Q: What does DFT (PBEsol) give for AcMgGa2 intermetallic (Pnma, orthorhombic)?
A: The average volume per atom is 24.5 A^3/atom.